DFT results

La2FeCuN [P4/mmm, #123]; r2SCAN; ratio of absorption cross-section to particle volume for a small sphere suspended in water at wavelengths of 400 to 700 nm: 21 μm²/μm³; ratio of absorption cross-section to particle volume for a small sphere suspended in water at wavelengths of 700 to 1350 nm: 8.0 μm²/μm³
Pt2InGe2 [C2/m]; r2SCAN; ratio of absorption cross-section to particle volume for a small sphere suspended in water at wavelengths of 400 to 700 nm: 12 μm²/μm³; ratio of absorption cross-section to particle volume for a small sphere suspended in water at wavelengths of 700 to 1350 nm: 5.4 μm²/μm³
Sr2Pt3AgGe4 [P-4m2, #115]; r2SCAN; ratio of absorption cross-section to particle volume for a small sphere suspended in water at wavelengths of 400 to 700 nm: 30 μm²/μm³; ratio of absorption cross-section to particle volume for a small sphere suspended in water at wavelengths of 700 to 1350 nm: 5.4 μm²/μm³
Nb6AlTe [Pm-3, #200]; r2SCAN; ratio of absorption cross-section to particle volume for a small sphere suspended in water at wavelengths of 400 to 700 nm: 10 μm²/μm³; ratio of absorption cross-section to particle volume for a small sphere suspended in water at wavelengths of 700 to 1350 nm: 3.6 μm²/μm³
Ag4Au5 [I4/mmm, #139]; r2SCAN; ratio of absorption cross-section to particle volume for a small sphere suspended in water at wavelengths of 400 to 700 nm: 39 μm²/μm³; ratio of absorption cross-section to particle volume for a small sphere suspended in water at wavelengths of 700 to 1350 nm: 0.73 μm²/μm³
VFeSb [F-43m, #216]; r2SCAN; ratio of absorption cross-section to particle volume for a small sphere suspended in water at wavelengths of 400 to 700 nm: 8.7 μm²/μm³; ratio of absorption cross-section to particle volume for a small sphere suspended in water at wavelengths of 700 to 1350 nm: 5.9 μm²/μm³
Ti6WRh5 [Cmmm, #65]; r2SCAN; ratio of absorption cross-section to particle volume for a small sphere suspended in water at wavelengths of 400 to 700 nm: 11 μm²/μm³; ratio of absorption cross-section to particle volume for a small sphere suspended in water at wavelengths of 700 to 1350 nm: 4.6 μm²/μm³
Sm2InGe2 [P4/mbm, #127]; r2SCAN; ratio of absorption cross-section to particle volume for a small sphere suspended in water at wavelengths of 400 to 700 nm: 12 μm²/μm³; ratio of absorption cross-section to particle volume for a small sphere suspended in water at wavelengths of 700 to 1350 nm: 4.3 μm²/μm³
Y2Pd2In [Immm, #71]; r2SCAN; ratio of absorption cross-section to particle volume for a small sphere suspended in water at wavelengths of 400 to 700 nm: 25 μm²/μm³; ratio of absorption cross-section to particle volume for a small sphere suspended in water at wavelengths of 700 to 1350 nm: 5.9 μm²/μm³
V12Rh3Pt [Pmmm, #47]; r2SCAN; ratio of absorption cross-section to particle volume for a small sphere suspended in water at wavelengths of 400 to 700 nm: 10 μm²/μm³; ratio of absorption cross-section to particle volume for a small sphere suspended in water at wavelengths of 700 to 1350 nm: 2.5 μm²/μm³
AsTeO5 [C2/c, #15]; r2SCAN; ratio of absorption cross-section to particle volume for a small sphere suspended in water at wavelengths of 400 to 700 nm: 2.1 μm²/μm³; ratio of absorption cross-section to particle volume for a small sphere suspended in water at wavelengths of 700 to 1350 nm: 15 μm²/μm³
Y2PdPt3Ge4 [P-4m2]; r2SCAN; ratio of absorption cross-section to particle volume for a small sphere suspended in water at wavelengths of 400 to 700 nm: 22 μm²/μm³; ratio of absorption cross-section to particle volume for a small sphere suspended in water at wavelengths of 700 to 1350 nm: 6.5 μm²/μm³
ScNb2Al4 [I4/mmm, #139]; r2SCAN; ratio of absorption cross-section to particle volume for a small sphere suspended in water at wavelengths of 400 to 700 nm: 15 μm²/μm³; ratio of absorption cross-section to particle volume for a small sphere suspended in water at wavelengths of 700 to 1350 nm: 5.5 μm²/μm³
Ti3RhSi3 [Cmcm, #63]; r2SCAN; ratio of absorption cross-section to particle volume for a small sphere suspended in water at wavelengths of 400 to 700 nm: 16 μm²/μm³; ratio of absorption cross-section to particle volume for a small sphere suspended in water at wavelengths of 700 to 1350 nm: 5.2 μm²/μm³
Ta4ZnGe [P4/mcc, #124]; r2SCAN; ratio of absorption cross-section to particle volume for a small sphere suspended in water at wavelengths of 400 to 700 nm: 12 μm²/μm³; ratio of absorption cross-section to particle volume for a small sphere suspended in water at wavelengths of 700 to 1350 nm: 4.6 μm²/μm³
La2Zn [I4/mmm, #139]; r2SCAN; ratio of absorption cross-section to particle volume for a small sphere suspended in water at wavelengths of 400 to 700 nm: 17 μm²/μm³; ratio of absorption cross-section to particle volume for a small sphere suspended in water at wavelengths of 700 to 1350 nm: 4.7 μm²/μm³
SrMgAgIn2 [Imm2]; r2SCAN; ratio of absorption cross-section to particle volume for a small sphere suspended in water at wavelengths of 400 to 700 nm: 19 μm²/μm³; ratio of absorption cross-section to particle volume for a small sphere suspended in water at wavelengths of 700 to 1350 nm: 7.2 μm²/μm³
Mg2Cu3Ge2 [C2/m, #12]; r2SCAN; ratio of absorption cross-section to particle volume for a small sphere suspended in water at wavelengths of 400 to 700 nm: 14 μm²/μm³; ratio of absorption cross-section to particle volume for a small sphere suspended in water at wavelengths of 700 to 1350 nm: 4.7 μm²/μm³
ordered Hf0.5Zr0.5CuGe2 [P4mm, #99]; r2SCAN; ratio of absorption cross-section to particle volume for a small sphere suspended in water at wavelengths of 400 to 700 nm: 13 μm²/μm³; ratio of absorption cross-section to particle volume for a small sphere suspended in water at wavelengths of 700 to 1350 nm: 4.9 μm²/μm³
Tm2Pd2Pb [P4/mbm]; r2SCAN; ratio of absorption cross-section to particle volume for a small sphere suspended in water at wavelengths of 400 to 700 nm: 16 μm²/μm³; ratio of absorption cross-section to particle volume for a small sphere suspended in water at wavelengths of 700 to 1350 nm: 5.5 μm²/μm³
Sc3RuRh2Ga3 [P-62m, #189]; r2SCAN; ratio of absorption cross-section to particle volume for a small sphere suspended in water at wavelengths of 400 to 700 nm: 13 μm²/μm³; ratio of absorption cross-section to particle volume for a small sphere suspended in water at wavelengths of 700 to 1350 nm: 7.2 μm²/μm³
WNi2Rh [I-4m2, #119]; r2SCAN; ratio of absorption cross-section to particle volume for a small sphere suspended in water at wavelengths of 400 to 700 nm: 6.4 μm²/μm³; ratio of absorption cross-section to particle volume for a small sphere suspended in water at wavelengths of 700 to 1350 nm: 2.9 μm²/μm³
Ni2TaGa [Fm-3m, #225]; r2SCAN; ratio of absorption cross-section to particle volume for a small sphere suspended in water at wavelengths of 400 to 700 nm: 9.3 μm²/μm³; ratio of absorption cross-section to particle volume for a small sphere suspended in water at wavelengths of 700 to 1350 nm: 7.1 μm²/μm³
YAu4Zn6 [P-6m2]; r2SCAN; ratio of absorption cross-section to particle volume for a small sphere suspended in water at wavelengths of 400 to 700 nm: 17 μm²/μm³; ratio of absorption cross-section to particle volume for a small sphere suspended in water at wavelengths of 700 to 1350 nm: 2.9 μm²/μm³